Computed values

| crystal | space group | experiment | functional | remark | result |
|---|---|---|---|---|---|
| Mg₂ScCr₃Se₈ | No. 166 | - | r2SCAN meta-GGA | - | density 4.60 g/cm³; energy above competing phases 21 meV/atom; cohesive energy 3.94 eV/atom |
| orthorhombic Bi2Se3 | Pnma | Bi2Se3 (R-3m): cohesive energy 2.62 eV per atom (heats of formation); Bi2Se3 (tetradymite, R-3m): density 7.51 g/cm³ | r2SCAN+rVV10 | - | density 7.65 g/cm³; cohesive energy 3.07 eV/atom |
| AgAlTe2 | R-3m | - | GGA-PBEsol | - | density 6.816 g/cm³; mean distance to the nearest neighbour 2.848 Å; lattice constant a 4.040 Å; lattice constant c 20.16 Å; mean distance from the Ag site to its 6 nearest neighbours 2.931 Å |
| Be₈SiB₄ | No. 160 | - | r2SCAN meta-GGA | - | density 2.31 g/cm³; energy above competing phases 99 meV/atom; cohesive energy 4.56 eV/atom |
| Ni₂Mn₃O₈ | No. 2 | - | r2SCAN meta-GGA | - | density 5.52 g/cm³; energy above competing phases 29 meV/atom; cohesive energy 4.99 eV/atom |
| Ca₂FeOsO₆ | No. 36 | - | r2SCAN+U | - | density 6.14 g/cm³ |
| tetragonal PbO | - | density 9.34 g/cm³ (red, tetragonal (litharge), 303 K) | vdW-DF-cx | - | density 9.34 g/cm³; energy above competing phases -188 meV/atom |
| Sc₂InYN₄ | No. 99 | - | r2SCAN meta-GGA | - | density 5.736 g/cm³; mean distance to the nearest neighbour 2.244 Å; lattice constant a 3.294 Å; lattice constant c 9.328 Å; mean distance from the Y site to its 6 nearest neighbours 2.364 Å |
| tetradymite Bi₂Te₂S | - | density 7.3 g/cm³ (tetradymite) | rev-vdW-DF2 | - | density 7.36 g/cm³; energy above competing phases -14 meV/atom |
| AgHgCd | I4mm | - | r2SCAN+rVV10 | - | density 11.84 g/cm³; energy above competing phases 43 meV/atom; cohesive energy 1.76 eV/atom; states at Fermi level 0.25 per eV per atom |
| BiHgO2Cl | P21/m | - | r2SCAN+rVV10 | - | density 8.25 g/cm³; energy above competing phases 34 meV/atom; cohesive energy 3.11 eV/atom |
| a-Sb₁₃Ge₉S₇₈ | - | - | r2SCAN+rVV10 | a learned potential made the glass | density 2.888 g/cm³; Young's modulus 13.241 GPa; mean coordination 2.327; mean bond length 2.267 Å; formation energy -0.090 eV/atom |